First-principles data

We ran r²SCAN on Zn2NBr in Pna2_1 and found that its energy above hull is 0.0 meV/atom, its cohesive energy is 2.78 eV/atom and its density is 5.17 g/cm³.

When EuSeO3 in Pnma is calculated with r²SCAN, the energy above hull is 39 meV/atom, the cohesive energy is 4.64 eV/atom and the density is 6.23 g/cm³.

When K3MnCr2S6 (potassium manganese chromium sulfide) in C2/m is calculated with r²SCAN, the energy above hull is 38 meV/atom, the cohesive energy is 3.74 eV/atom and the density is 3.13 g/cm³.

When Li3TlPa2Se6 in C2/m is calculated with r2SCAN+rVV10, the energy above hull is 74 meV/atom, the cohesive energy is 4.45 eV/atom, the density is 6.23 g/cm³ and the formation energy with spin-orbit coupling is -1.336 eV/atom.

When silicon diphosphate in P6_3/m is calculated with r²SCAN, the energy above hull is 6 meV/atom, the cohesive energy is 5.63 eV/atom and the density is 2.89 g/cm³. In experiments on SiP2O7 (AIII, monoclinic, P21/c), the density is 3.046 g/cm³ (single crystal, X-ray density, X-ray diffraction).

We ran r2SCAN+rVV10 on LiGaPo2 in I-42d and found that its energy above hull is 18 meV/atom, its cohesive energy is 2.87 eV/atom, its density is 6.34 g/cm³ and its formation energy with spin-orbit coupling is -0.406 eV/atom.

We ran r2SCAN+rVV10 on Rb2Pb3I8 (rubidium lead iodide) in C2/m and found that its energy above hull is 42 meV/atom, its cohesive energy is 2.75 eV/atom, its density is 4.77 g/cm³ and its formation energy with spin-orbit coupling is -0.947 eV/atom.

We ran r2SCAN+U+rVV10 on Cs2CuNiCl6 (cesium copper nickel chloride) in I4/mmm and found that its energy above hull is 50 meV/atom and its density is 4.04 g/cm³.

When CoSbS in Pbca is calculated with r²SCAN, the energy above hull is 0.0 meV/atom, the cohesive energy is 3.78 eV/atom, the density is 7.01 g/cm³ and the formation energy with spin-orbit coupling is -0.369 eV/atom. As measured, it has a density of 6.9 g/cm³ (paracostibite, natural mineral, measured density).

When La6PuO12 (lanthanum plutonium oxide) in R-3 is calculated with r2SCAN+U, the energy above hull is 0.0 meV/atom and the density is 6.69 g/cm³.

When Ba2CaSeO6 in Fm-3m is calculated with r²SCAN, the energy above hull is 0.0 meV/atom, the cohesive energy is 4.95 eV/atom and the density is 5.89 g/cm³.

We ran r2SCAN+U on NaCuNiF6 in P-31c and found that its energy above hull is 0.0 meV/atom and its density is 3.90 g/cm³.

We ran r²SCAN on double perovskite Ba2HoOsO6 (remark: 4f levels left out) and found that its energy above hull is 0.0 meV/atom, its density is 8.28 g/cm³, its net moment without 4f moments is 0.00 μB per formula unit and its formation energy with spin-orbit coupling is -2.791 eV/atom.

We ran r2SCAN+rVV10 on lutetium oxide chloride in R-3m and found that its energy above hull is 0.0 meV/atom, its cohesive energy is 6.37 eV/atom and its density is 6.92 g/cm³.

When SrLaAsO in Pmc2_1 is calculated with r2SCAN+rVV10, the energy above hull is 134 meV/atom, the cohesive energy is 5.34 eV/atom and the density is 4.82 g/cm³.

We ran r²SCAN on Cs3Rb3MgF8 in R-3m and found that its energy above hull is 59 meV/atom, its cohesive energy is 3.91 eV/atom and its density is 3.87 g/cm³.

We ran r2SCAN+U on Na4CaFe4(PO4)6 in C2 and found that its energy above hull is 0.0 meV/atom and its density is 3.42 g/cm³.

When Mn3TiO8 (manganese titanium oxide) in P6_3mc is calculated with r2SCAN+U, the energy above hull is 49 meV/atom and the density is 4.52 g/cm³.

We ran r²SCAN on MnV4S8 (manganese vanadium sulfide) in F-43m and found that its energy above hull is 0.0 meV/atom, its cohesive energy is 4.65 eV/atom and its density is 3.60 g/cm³.

When Ca2SiO4 in P21/c is calculated with r²SCAN, the energy above hull is 7 meV/atom, the cohesive energy is 6.21 eV/atom and the density is 3.04 g/cm³. Experiment gives Ca2SiO4 (P21/c) a density of 3.28 g/cm³ (β, 293 K).

We ran r2SCAN+U on Sr4MgV3O12 (strontium magnesium vanadium oxide) in I4/mmm and found that its energy above hull is 80 meV/atom and its density is 5.17 g/cm³.

We ran r2SCAN+U on MgCoMn3O8 (magnesium cobalt manganese oxide) in R-3m and found that its energy above hull is 51 meV/atom and its density is 4.38 g/cm³.

When HgSnCl4 (mercury tin chloride) in C2/c is calculated with r2SCAN+rVV10, the energy above hull is 29 meV/atom, the cohesive energy is 2.59 eV/atom, the density is 4.53 g/cm³ and the formation energy with spin-orbit coupling is -1.007 eV/atom.

We ran r2SCAN+U on NaFe4Mo5O20 (sodium iron molybdenum oxide) in P-1 and found that its energy above hull is 9 meV/atom and its density is 4.04 g/cm³.